First-principles data

At the DFT-r2SCAN level, TiCo6Al in P4/mmm shows a site moments (Ti) of -0.70 μB and a site moments (Al) of -0.08 μB.
According to DFT-r2SCAN, Ca3Ga3Sn2O12 in Ia-3d has a site moments (O) of 0.08 μB.
According to r2SCAN+rVV10, CsCl-type EuTe has a site moments (Eu) of 6.95 μB and a site moments (Te) of -0.09 μB. In experiments on EuTe (NaCl type, Fm-3m), the ordered moment is 6.94 μB (for Eu, extrapolated to 0 K).
According to r2SCAN+U, RbLiNpCl$_{6}$ in P$\bar{3}$1c, trigonal has a site moments (Np) of 2.88 μB.
According to r2SCAN+U, Ce$_{2}$SF$_{4}$ in R$\bar{3}$m, rhombohedral has a site moments (Ce) of 0.95 μB.
At the DFT-r2SCAN level, Fr2KYbF6 in Fm-3m shows a site moments (Yb) of 0.96 μB.
At the r2SCAN+U level, Cs$_{2}$Cu$_{3}$NiF$_{10}$ in P$\bar{1}$, triclinic shows a site moments (Ni) of -1.72 μB.
At the DFT-r2SCAN level, BaCa$_{5}$ in Cm, monoclinic shows a site moments (Ba) of 0.05 μB.
According to r2SCAN+rVV10, EuGe$_{3}$I$_{8}$ in P3m1, trigonal has a site moments (Eu) of 6.91 μB.
At the DFT-r2SCAN level, Mn3Cr(PO4)6 in R3 shows a site moments (Cr) of 0.31 μB.
According to r2SCAN+rVV10, Ag3RuCl7 in Cm has a site moments (Ru) of 1.18 μB.
At the DFT-r2SCAN level, MoFeNi$_{6}$ in P4/mmm, tetragonal shows a site moments (Mo) of 0.40 μB and a site moments (Fe) of 3.28 μB.
According to DFT-r2SCAN, PaNiRh$_{2}$ in P4/mmm, tetragonal has a site moments (Pa) of -0.07 μB, a site moments (Ni) of 0.29 μB and a site moments (Rh) of 0.10 μB.
At the DFT-r2SCAN level, Fe$_{4}$Ni in I4/m, tetragonal shows a site moments (Fe) of 2.88 μB and a site moments (Ni) of 1.00 μB.
According to DFT-r2SCAN, Ca$_{2}$CuN$_{2}$ in I4/mmm, tetragonal has a site moments (Cu) of 0.27 μB and a site moments (N) of 0.26 μB.
According to r2SCAN+U, TlBaPuCl$_{6}$ in Cc, monoclinic has a site moments (Pu) of 4.72 μB.